Computed values

| crystal | space group | system | method | remark | result |
|---|---|---|---|---|---|
| LiSiS2 | P2/m | - | HSE06 hybrid DFT | - | net magnetic moment μ 0.00 Bohr magnetons per atom |
| film of Cu3Ag on a-ZrO2 | - | - | r²SCAN with HSE06 band edges | a learned potential made the glass; doubtful | Schottky barrier to the valence band 3.86 eV |
| Ba3Au2 | R-3m, no. 166 | - | r²SCAN+rVV10 | - | visible light transmittance of a 10 nm film 54 %; hyperbolic spectral bandwidth Δ(ħω) 0.00 eV; interband ε_2 averaged over 800–2500 nm 25 |
| TlCa4GdTh3Br23 | Pm, no. 6 | - | HSE06 hybrid DFT | - | calculated bandgap 1.14 eV |
| manganese gallate | I-4, no. 82 | - | r²SCAN+U | - | Pugh's ratio B/G 3.07; longitudinal sound velocity 5.45 km s⁻¹; sound velocity v_T (shear mode) 2.60 km s⁻¹; Debye sound velocity v_D 2.92 km s⁻¹; Debye characteristic temperature 365 K; glass limit of κ_lat 1.0 W m-1 K-1 |
| Cu3ZnAl2 | P4/mmm, no. 123 | - | HISS | - | V/N 13.0 Å3/atom |
| Pt4CuZn5 | P4/mmm, no. 123 | - | r2SCAN meta-GGA | - | bulk modulus B 180 GPa |
| Mg4Pt3Au | P4/mmm | - | r2SCAN meta-GGA | - | imaginary part of the dielectric constant due to interband transitions at 3 eV 7.7; imaginary part of the dielectric constant due to interband transitions at 5 eV 4.1 |
| BiAs2PSe2Te4 | Pm | - | r²SCAN+rVV10 | - | average distance from the P site to its 6 nearest neighbors 2.902 Å |
| MgCd3Zr4Zn4 | I4mm | - | DFT-LDA | doubtful: it includes the strain energy of another functional's geometry | heat of formation -0.12 eV per atom |
| Sr2Pd4GaSb3 | P-4m2 | - | r2SCAN meta-GGA | - | imaginary part of the dielectric constant due to interband transitions at 3 eV 5.0; imaginary part of the dielectric constant due to interband transitions at 5 eV 6.9 |
| pyrochlore Lu2Mn2O7 | - | - | r²SCAN+U | - | mean atomic spin moment of manganese including its induced spin density 3 μ_B |
| Bi2Sn5S8 | P-3m1, no. 164 | electron carriers | HSE06 + spin-orbit coupling | - | Seebeck coefficient α for a doping density of 1e+18/cm³ at room temperature 71 uV/K; Seebeck coefficient α for a doping density of 1e+19/cm³ at room temperature 62 uV/K; Seebeck coefficient α for a doping density of 1e+20/cm³ at room temperature -63 uV/K; Seebeck coefficient α for a doping density of 1e+21/cm³ at room temperature -20 uV/K |
| Zr3Pd4 | R-3, no. 148 | - | r2SCAN meta-GGA | - | Fermi-level DOS projected onto Zr 4d orbitals (per eV per Zr atom) 0.78; Fermi-level DOS projected onto Pd 4d orbitals (per eV per Pd atom) 0.14 |
| Nb2CoP | P21/m | - | r2SCAN meta-GGA | - | magnetization 0.13 T; spin polarization P at the Fermi energy 11 % |
| Ba5ZrN4F2 | Amm2, no. 38 | - | r²SCAN + spin-orbit coupling | The undoped crystal's own electrons and holes change the coefficient by 10 μV/K or more up to 10¹⁸ per cm³ at 900 K, and the second set's often at heavier doping and lower temperature too. Those values hang on the gap, and on giving electrons and holes the same relaxation time. r2SCAN usually makes a gap too narrow. HSE06 gives these bands a gap of 1.81 eV | undoped electrical conductivity over relaxation time along the a axis at 900 K 0.0024 ×10¹⁸ per Ω m s; conductivity-to-relaxation-time ratio (undoped, b direction, 900 K) 0.0040 ×10¹⁸ per Ω m s; undoped electrical conductivity over relaxation time along the c axis at 900 K 0.0020 ×10¹⁸ per Ω m s |
| Ba3AgSi2O8 | C2/m, no. 12 | - | r2SCAN meta-GGA | - | Bader volume averaged over Ag sites 14.6 Å³; Bader volume averaged over Ba sites 23.2 Å³; Bader volume averaged over Si sites 2.8 Å³; Bader volume averaged over O sites 15.1 Å³ |
| Ca4BiSbO | I4mm, no. 107 | - | r²SCAN shifted to the HSE06 gap + spin-orbit coupling | - | long-wavelength index of refraction 2.85; clamped-ion dielectric permittivity ε(∞) 8.14; refractive index at 589 nm 3.36; long-wavelength birefringence 0.106; birefringence at 589 nm 0.032; photon energy at which the direct absorption coefficient reaches 1 μm⁻¹ 1.41 eV |
| Y3NbPd12 | P4/mmm, no. 123 | - | r2SCAN meta-GGA | - | heat of formation -0.78 eV per atom |
| CaLaCuSe2S | Cmcm, no. 63 | - | r2SCAN meta-GGA | - | heat of formation -1.80 eV per atom |
| LiCaUF8 | I-4, no. 82 | - | r²SCAN+U and HSE06 | - | maximum longitudinal piezoelectric modulus e 0.18 C/m2; (k_t²)_max 0.9 %; maximum squared thickness-shear coupling factor 7.5 %; largest effective transverse piezoelectric coefficient of a clamped film 0.46 C/m2; maximum piezoelectric energy-harvesting figure of merit (FOM) 2.6 GPa |
| K2Mn(PO4)2 | P-3, no. 147 | - | r²SCAN+U | - | μ_Mn 2.61 μ_B |
| CaHf0.25Sn0.75O3–CaZr0.5Hf0.5O3 heterointerface on CaHf0.25Sn0.75O3(001) | - | - | a dielectric-dependent hybrid + spin-orbit coupling | - | valence-band offset (CaHf0.25Sn0.75O3 minus CaZr0.5Hf0.5O3) -0.279 eV; calculated band gap E_g of CaHf0.25Sn0.75O3 5.684 eV; calculated band gap E_g of CaZr0.5Hf0.5O3 6.424 eV |
| CaNi3CuB | P6/mmm, no. 191 | cadmium atom occupying a copper lattice site, 1/6 substitution | DFT (PBEsol) | - | density of electronic states g(E) within roughly 0.4 eV on either side of the Fermi level 0.382 states/eV per atom |